KTl2Br3 (Immm)
functional: r2SCAN
cell volume: 443.1 Å³
number of atoms in the cell: 12
volume per atom: 36.93 Å³

InB3PSb3 (Pmm2)
functional: PET-OMat-S (machine-learned potential)
cell volume V (8 atoms): 167.0 Å³

ordered Al₀.₅In₀.₅ (P4/mmm)
functional: PBE+D3(BJ)
volume of the conventional unit cell (2 atoms): 42.28 Å³

niter (KNO₃)
functional: HSE06+D3
conventional cell volume: 309.0 Å³
number of formula units Z: 4

vacancy-ordered double perovskite Cs₂TeBr₆
functional: PBEsol
volume of the unit cell: 1286 Å³
number of formula units Z: 4
volume per atom: 35.73 Å³

orthorhombic PdSi
functional: PET-OMat-S (machine-learned potential)
conventional cell volume: 120.4 Å³
number of formula units Z: 4
volume per atom: 15.05 Å³

VMoN2 (P63/mmc)
functional: PBE
cell volume V: 74.57 Å³
number of atoms in the cell: 8

Sn₃Ge₅ (Amm2)
functional: PBE
conventional cell volume: 457.4 Å³
number of formula units Z: 2

Cr₂CoAl₃ (P4/mmm)
functional: HISS
remark: not the ground state; doubtful: it relaxed to a cell whose proportions differ from the given one's by over 8%
conventional cell volume: 85.10 Å³
number of atoms in the cell: 6

Ba₃Hf₂ZrO₉ (P3̄m1)
functional: SevenNet-0 (machine-learned potential)
cell volume: 225.3 Å³
number of atoms in the cell: 15

In₂AlGaN₄ (P3m1)
functional: GFN1-xTB (tight binding)
unit cell volume: 119.3 Å³
number of formula units Z: 1

InS (P6₃/mmc)
functional: r2SCAN+D3(BJ)
cell volume V: 211.9 Å³
number of formula units Z: 4

IrNi₃CuAl₅ (P4mm)
functional: SevenNet-0 (machine-learned potential)
unit cell volume (Z = 1): 127.6 Å³

Cs₃RbK₂As₂ (P3m1)
functional: r2SCAN+rVV10
volume of the unit cell: 336.7 Å³
number of formula units Z: 1

ordered Ta₁.₅Nb₀.₅SnO₆ (P1)
functional: MACE-MPA-0 (machine-learned potential)
volume of the unit cell: 242.9 Å³
number of atoms in the cell: 18

RhCu (R-3m)
functional: PBE
volume of the unit cell (hexagonal axes, Z = 3): 79.36 Å³

CoBi2O6 (P-31m)
functional: PBEsol
remark: doubtful
cell volume V (9 atoms): 109.1 Å³

KTaO₃ (C2/c)
functional: HSE06
unit cell volume: 653.7 Å³
number of atoms in the cell: 40

Pd₃AgAuSn (Pm)
functional: LDA
volume of the unit cell: 94.48 Å³
number of atoms in the cell: 6

Al₃PAs₂ (Cmc2₁)
functional: SevenNet-0 (machine-learned potential)
unit-cell volume: 542.8 Å³
number of formula units Z: 4

InGa₂SbAs₂ (P3m1)
functional: PBE
unit cell volume (6 atoms): 166.6 Å³
volume per atom: 27.76 Å³

InGa₃Al₃N₇ (Cm)
functional: PBEsol
cell volume V: 321.5 Å³
number of atoms in the cell: 28

Zn₂BeSe₃ (I4̄m2)
functional: r2SCAN+rVV10
unit cell volume: 246.8 Å³
number of atoms in the cell: 12

Sc₂Co₂In (P4/mbm)
functional: r2SCAN
cell volume V (10 atoms): 173.7 Å³